DFT results

Calculations on the (001) surface of orthorhombic LaGaO3 (Pnma) (ending in 2 O over O) with DFT-r2SCAN yield a surface energy of 1.4 J/m².

With DFT-r2SCAN, we obtain for In₃Ga₄P₆As (No. 160) (+3% biaxial strain in the (0001) plane) (remark: without LO-TO splitting) a top optical phonon of 371 cm⁻¹.

Calculations on Lu₆NpO₁₂ (No. 148) with DFT-r2SCAN yield a site moments (Np) of 1.02 μB.

Calculations on Fm-3m LiF(100) on Fm-3m LiBr(100) with r²SCAN+rVV10 yield a work of separation of 0.224 J/m², a shortest distance across of 2.23 Å and an interface dipole of -1.73 eV.

Calculations on ZnCoSnO4 (Imma) (at 300 K) with r²SCAN+U yield a lattice thermal conductivity of 21 W/(m K), an isotopically pure lattice thermal conductivity of 22 W/(m K), a lattice thermal conductivity in 100 nm grains of 8.7 W/(m K), a lattice thermal diffusivity of 7.5 mm²/s, an isochoric heat capacity of 2.80 MJ/(m³ K) and a heat capacity weighted anharmonic linewidth percent of frequency of 1.4.

Calculations on Tl₂SmP₂S₇ (No. 15) with r²SCAN+rVV10 yield a hole mass (along b) of 0.65 m_e, a hole mass (at 11° from the normal to the bc plane) of 2.1 m_e and a hole mass (at 11° from c) of 6.7 m_e.

With PET-OMAD-S (machine-learned potential), we obtain for ordered Sn₀.₅Ge₁.₅C (No. 156) (+0.8% biaxial strain in the (0001) plane) a volume of 17 Å³ per atom.

With DFT-r2SCAN, we obtain for TiNiPd2Pt2 (Pmc21) an electrons per atom (filled shells, Pt 5d) of 9.0 and a band centre from the Fermi level (filled shells, Pt 5d) of -3.72 eV.